Simulation summary

crystal, symmetry, method, remark, result
ZnRh2NiC, P4/mmm, MACE-MPA-0 (machine-learned potential), -, elastic modulus C44 57.45 GPa; νH 0.329; vL (polycrystal) 5.632 km/s; transverse elastic wave velocity in the polycrystal 2.842 km/s; θD^el 413.1 K
Ni4Ag5Cu, P4/mmm, EAM (force field), -, elastic modulus C44 58.17 GPa; νH 0.365; vL (polycrystal) 4.267 km/s; transverse elastic wave velocity in the polycrystal 1.968 km/s; θD^el 269.9 K
GdAlH6, R-3m, PET-OMat-S (machine-learned potential), -, elastic modulus C44 32.05 GPa; νH 0.214; vL (polycrystal) 5.382 km/s; transverse elastic wave velocity in the polycrystal 3.247 km/s; θD^el 518.9 K
RuAl7, P4/mmm, PET-OMAD-S (machine-learned potential), -, elastic modulus C44 33.65 GPa; νH 0.332; vL (polycrystal) 6.230 km/s; transverse elastic wave velocity in the polycrystal 3.122 km/s; θD^el 422.1 K
CoNi3Cu4, P-4m2, PBEsol, -, elastic modulus C44 118.8 GPa; νH 0.327; vL (polycrystal) 5.661 km/s; transverse elastic wave velocity in the polycrystal 2.871 km/s; θD^el 433.2 K
MgIn2HfO6, R-3, r2SCAN, "doubtful: the cells may differ in a second way, such as a distortion that only some of them made, so their differences needn't come from the stated change", elastic modulus C44 74.87 GPa
KTlTe2, I4/mcm, PET-OMAD-S+D3(BJ) (machine-learned potential), -, elastic modulus C44 15.72 GPa; νH 0.248; vL (polycrystal) 2.550 km/s; transverse elastic wave velocity in the polycrystal 1.477 km/s; θD^el 155.7 K
Cs2RbWO3F3, R3, PET-OMat-S (machine-learned potential), -, elastic modulus C44 17.87 GPa; maximum zone-centre phonon frequency ω_max of the modelled cell 856.2 cm-1; alloy formation enthalpy from the R3 parent compounds Rb3WO3F3 and Cs3WO3F3 -16.51 meV/atom; νH 0.290; vL (polycrystal) 3.148 km/s; transverse elastic wave velocity in the polycrystal 1.713 km/s
CsZnBiBr6, P-31c, PET-MAD-S 1.6 (machine-learned potential), -, elastic modulus C44 5.93 GPa; νH 0.357; vL (polycrystal) 2.465 km/s; transverse elastic wave velocity in the polycrystal 1.163 km/s; θD^el 114.2 K
Os4Au5, I4/mmm, PET-OMat-S (machine-learned potential), -, elastic modulus C44 88.58 GPa; νH 0.362; vL (polycrystal) 3.809 km/s; transverse elastic wave velocity in the polycrystal 1.773 km/s; θD^el 234.3 K
ordered Mg0.5Cd0.5Cu, Fm-3m, r2SCAN, -, elastic modulus C44 72.23 GPa; νH 0.329
Os4Pt5, I4/mmm, PET-OMat-S (machine-learned potential), -, elastic modulus C44 161.7 GPa; νH 0.300; vL (polycrystal) 4.631 km/s; transverse elastic wave velocity in the polycrystal 2.475 km/s; θD^el 333.2 K